Simulation summary

Task: estimate the r²SCAN result for rhombohedral SrThB2O6 in R-3.
Answer: electric field gradient Vzz at Sr -3.98 ×10²¹ V/m², Sr quadrupolar asymmetry parameter ηQ 0.00, Sr NQCC (absolute value) 29.4 MHz, highest NQR transition frequency for Sr 4.90 MHz, electric field gradient Vzz at Th -28.0 ×10²¹ V/m² and Th quadrupolar asymmetry parameter ηQ 0.00

Task: estimate the r²SCAN result for cubic Ir2Ti4N in Fd-3m.
Answer: electric field gradient Vzz at N 0.45 ×10²¹ V/m², N quadrupolar asymmetry parameter ηQ 0.00, N NQCC (absolute value) 0.220 MHz and highest NQR transition frequency for N 0.165 MHz

Task: estimate the r²SCAN result for monoclinic Ca2SiO4 in P21/c.
Answer: electric field gradient Vzz at Si 1.29 ×10²¹ V/m² and Si quadrupolar asymmetry parameter ηQ 0.49

Task: estimate the r²SCAN result for orthorhombic PdRh2W in Pmmn.
Answer: electric field gradient Vzz at W 6.12 ×10²¹ V/m², W quadrupolar asymmetry parameter ηQ 0.26, electric field gradient Vzz at Rh -2.35 ×10²¹ V/m², Rh quadrupolar asymmetry parameter ηQ 0.35, electric field gradient Vzz at Pd 3.27 ×10²¹ V/m² and Pd quadrupolar asymmetry parameter ηQ 0.48

Task: estimate the r²SCAN result for monoclinic GaIn3Sc6 in P21/m.
Answer: electric field gradient Vzz at Ga 1.13 ×10²¹ V/m², Ga quadrupolar asymmetry parameter ηQ 0.98, Ga NQCC (absolute value) 4.68 MHz and highest NQR transition frequency for Ga 2.69 MHz

Q: What does r²SCAN give for monoclinic Zn2Rh3Hf2 in C2/m?
A: The electric field gradient Vzz at Hf is 17.6 ×10²¹ V/m², the Hf quadrupolar asymmetry parameter ηQ is 0.14, the Hf NQCC (absolute value) is 1435 MHz, the highest NQR transition frequency for Hf is 307 MHz, the electric field gradient Vzz at Zn is -5.66 ×10²¹ V/m² and the Zn quadrupolar asymmetry parameter ηQ is 0.59.

Task: estimate the r²SCAN result for rhombohedral Co15Fe2Y2 in R-3m.
Answer: electric field gradient Vzz at Y 3.22 ×10²¹ V/m², Y quadrupolar asymmetry parameter ηQ 0.00, electric field gradient Vzz at Fe 0.67 ×10²¹ V/m² and Fe quadrupolar asymmetry parameter ηQ 0.00

Q: What does r²SCAN give for tetragonal InZnTiZr in P4mm?
A: The electric field gradient Vzz at Zr is 3.66 ×10²¹ V/m², the Zr quadrupolar asymmetry parameter ηQ is 0.00, the Zr NQCC (absolute value) is 15.6 MHz, the highest NQR transition frequency for Zr is 4.67 MHz, the electric field gradient Vzz at Ti is 0.80 ×10²¹ V/m² and the Ti quadrupolar asymmetry parameter ηQ is 0.00.

Q: What does r²SCAN give for triclinic Ca2N2Se in P-1?
A: The electric field gradient Vzz at Se is 3.00 ×10²¹ V/m² and the Se quadrupolar asymmetry parameter ηQ is 0.38.

Q: What does r²SCAN give for orthorhombic GaZnY in Imm2?
A: The electric field gradient Vzz at Zn is 5.35 ×10²¹ V/m², the Zn quadrupolar asymmetry parameter ηQ is 0.01, the Zn NQCC (absolute value) is 15.8 MHz, the highest NQR transition frequency for Zn is 4.73 MHz, the electric field gradient Vzz at Ga is 7.18 ×10²¹ V/m² and the Ga quadrupolar asymmetry parameter ηQ is 0.02.

Q: What does r2SCAN+rVV10 give for orthorhombic RuBrCl2 in Ama2?
A: The electric field gradient Vzz at Ru is 9.94 ×10²¹ V/m², the Ru quadrupolar asymmetry parameter ηQ is 0.03, the Ru NQCC (absolute value) is 111 MHz, the highest NQR transition frequency for Ru is 33.1 MHz, the electric field gradient Vzz at Br is -39.1 ×10²¹ V/m² and the Br quadrupolar asymmetry parameter ηQ is 0.30.

Q: What does r2SCAN+rVV10 give for rhombohedral Sc3CeK3Se8 in R-3m?
A: The electric field gradient Vzz at Sc is 0.37 ×10²¹ V/m², the Sc quadrupolar asymmetry parameter ηQ is 0.88, the Sc NQCC (absolute value) is 1.94 MHz and the highest NQR transition frequency for Sc is 0.382 MHz.